Computed values

## BaSr2Pd [Cmcm]
r²SCAN+rVV10 results
interband contribution to ε2 at 0.5 eV: 46
interband contribution to ε2 at 0.75 eV: 39
interband contribution to ε2 at 1 eV: 29
interband contribution to ε2 at 1.25 eV: 22
interband contribution to ε2 at 1.5 eV: 17
interband contribution to ε2 at 2 eV: 8.7

## Sr2Pd5Cu2Sb [P4/mbm]
r2SCAN meta-GGA results
interband contribution to ε2 at 3 eV: 13
interband contribution to ε2 at 5 eV: 6.1

## WRuIr2 [Cmcm]
r2SCAN meta-GGA results
interband contribution to ε2 at 0.5 eV: 34
interband contribution to ε2 at 0.75 eV: 32
interband contribution to ε2 at 1 eV: 32
interband contribution to ε2 at 1.25 eV: 37
interband contribution to ε2 at 1.5 eV: 38
interband contribution to ε2 at 2 eV: 34

## orthorhombic LaAg [Pnma, orthorhombic]
r2SCAN meta-GGA results
interband contribution to ε2 at 0.5 eV: 74
interband contribution to ε2 at 0.75 eV: 57
interband contribution to ε2 at 1 eV: 43
interband contribution to ε2 at 1.25 eV: 35
interband contribution to ε2 at 1.5 eV: 23
interband contribution to ε2 at 2 eV: 11

## cubic Ba4SrNb3O12 [Im-3m, cubic]
r2SCAN meta-GGA results
interband contribution to ε2 at 0.5 eV: 0.10
interband contribution to ε2 at 0.75 eV: 0.00
interband contribution to ε2 at 1 eV: 0.20
interband contribution to ε2 at 1.25 eV: 1.5
interband contribution to ε2 at 1.5 eV: 1.0
interband contribution to ε2 at 2 eV: 0.01

## rhombohedral La8Ir3PtAu4 [R-3m, rhombohedral]
r2SCAN meta-GGA results
interband contribution to ε2 at 3 eV: 12
interband contribution to ε2 at 5 eV: 7.4

## cubic SrAl7 [Fm-3m, cubic]
r2SCAN meta-GGA results
interband contribution to ε2 at 0.5 eV: 153
interband contribution to ε2 at 0.75 eV: 57
interband contribution to ε2 at 1 eV: 39
interband contribution to ε2 at 1.25 eV: 60
interband contribution to ε2 at 1.5 eV: 56
interband contribution to ε2 at 2 eV: 32

## Ti3MnRu2 [P4/mmm]
r2SCAN meta-GGA results
interband contribution to ε2 at 0.5 eV: 63
interband contribution to ε2 at 0.75 eV: 42
interband contribution to ε2 at 1 eV: 38
interband contribution to ε2 at 1.25 eV: 31
interband contribution to ε2 at 1.5 eV: 32
interband contribution to ε2 at 2 eV: 30

## cubic NiGe2 [Fm-3m, cubic]
r2SCAN meta-GGA results
interband contribution to ε2 at 0.5 eV: 37
interband contribution to ε2 at 0.75 eV: 24
interband contribution to ε2 at 1 eV: 19
interband contribution to ε2 at 1.25 eV: 15
interband contribution to ε2 at 1.5 eV: 15
interband contribution to ε2 at 2 eV: 31

## orthorhombic Zr6Ru5Cu [Immm, orthorhombic]
r2SCAN meta-GGA results
interband contribution to ε2 at 3 eV: 19
interband contribution to ε2 at 5 eV: 14

## Sc4InC2Sb [P-6m2]
r2SCAN meta-GGA results
interband contribution to ε2 at 3 eV: 8.1
interband contribution to ε2 at 5 eV: 8.4

## ScAuGa2 [Cmcm]
r2SCAN meta-GGA results
interband contribution to ε2 at 0.5 eV: 26
interband contribution to ε2 at 0.75 eV: 21
interband contribution to ε2 at 1 eV: 30
interband contribution to ε2 at 1.25 eV: 31
interband contribution to ε2 at 1.5 eV: 28
interband contribution to ε2 at 2 eV: 27

## cubic TiTcRhSn [F-43m, cubic]
r2SCAN meta-GGA results
interband contribution to ε2 at 0.5 eV: 9.4
interband contribution to ε2 at 0.75 eV: 8.5
interband contribution to ε2 at 1 eV: 8.8
interband contribution to ε2 at 1.25 eV: 13
interband contribution to ε2 at 1.5 eV: 18
interband contribution to ε2 at 2 eV: 30

## cubic MoCrFe4 [F-43m, cubic]
r2SCAN meta-GGA results
interband contribution to ε2 at 3 eV: 20
interband contribution to ε2 at 5 eV: 9.6

## tetragonal CaLa2MgN [P4/mmm, tetragonal]
r²SCAN+rVV10 results
interband contribution to ε2 at 3 eV: 6.7
interband contribution to ε2 at 5 eV: 4.7

## orthorhombic Sr2Pd5Cu5 [Pmmm, orthorhombic]
r2SCAN meta-GGA results
interband contribution to ε2 at 0.5 eV: 10
interband contribution to ε2 at 0.75 eV: 19
interband contribution to ε2 at 1 eV: 22
interband contribution to ε2 at 1.25 eV: 26
interband contribution to ε2 at 1.5 eV: 26
interband contribution to ε2 at 2 eV: 23